PBEsol run on tetragonal V5MnFe4 (space group P4/mmm, No. 123), +3% biaxial strain in the (001) plane finished: strain component in the direction normal to (001) = -3.207 %
r²SCAN+rVV10 run on triclinic YGaI2Cl2 (space group P-1, No. 2) finished: orientationally averaged effective hole mass (harmonic average) = 0.772 m_e, VRH shear modulus G = 5.49 GPa, Young's modulus (Voigt–Reuss–Hill average) = 14.47 GPa, largest normal-mode wavenumber at the simulation cell's Brillouin-zone center = 262.0 cm^-1, energy of mixing ΔE_mix (reference states: YGaI4 and YGaCl4, both in space group C2/m) = 9.219 meV atom⁻¹, Poisson's ratio (Voigt–Reuss–Hill average) = 0.318
HSE06 run on hexagonal CaRu2Ga3 (space group P6/mmm, No. 191) finished: cell volume per atom = 17.5 Å³ per atom
AMSET (on r²SCAN's bands) run on orthorhombic YGaN2 (space group Pna21, No. 33) finished: electron mobility (μ_e) in the PD = 189.8 cm²/Vs, mobility μ_p of holes in the photodiode material = 4.0 cm²/Vs
HSE06 run on alpha-quartz silicon dioxide, Hf-on-Si substitution neighboring an As-on-Si substitution (remark: As_Si–Hf_Si(-1) has rearranged away from the named sites; the host may rearrange around As_Si–Hf_Si(-1)) finished: (+1/-1) charge transition level above the VBM = 3.91 eV, (+1/-1) charge transition level below the CBM = 3.87 eV
r²SCAN+rVV10 run on P-6m2 WC(11-20) grown on P-3m1 PtSe2(0001) finished: separation work = 1.40 J/m2, shortest nearest-neighbour distance across the interface = 2.52 Å, contact potential V_c = -0.207 eV
r²SCAN run on monoclinic AgTaO2F2 (space group P21/m, No. 11) finished: static dielectric constant ε_0 = 13.4
HSE06 run on trigonal Ga2AlPAs2 (space group P3m1, No. 156) finished: v_t (polycrystal) = 3.363 km s⁻¹, Debye characteristic temperature from elastic data = 396.3 K
r²SCAN run on tetragonal LiSr4(PO4)3 (space group I-42d, No. 122) finished: net magnetic moment μ = 0.00 μB/atom
r²SCAN run on tetragonal K2MgBr2I2 (space group I4/mmm, No. 139) (remark: doubtful) finished: orientationally averaged effective hole mass (harmonic average) = 1.405 m_e
r²SCAN run on tetragonal BaMg2AgAu (space group I4mm, No. 107) finished: magnitude of e²qQ/h at the Mg site = 1.62 MHz, max. NQR freq. (Mg) = 0.456 MHz, main component V_zz of the EFG tensor at Ag = -6.57 ×10²¹ V/m², (V_xx − V_yy)/V_zz at the Ag site = 0.00
r²SCAN + SOC run on antiperovskite lithium oxybromide, mobile electrons finished: maximum PF/τ at 300 K = 11 ×10¹⁰ W/(m K² s), maximum PF/τ at 600 K = 33 ×10¹⁰ W/(m K² s), maximum PF/τ at 900 K = 66 ×10¹⁰ W/(m K² s)